compound  space group  functional  result
GdCuO2  P63/mmc  DFT-PBEsol  cell volume V 125.9 Å³; number of atoms in the cell 8
Cd3Hg2S3Te2  I-4m2  Stillinger-Weber (force field)  unit cell volume 563.5 Å³; number of formula units Z 2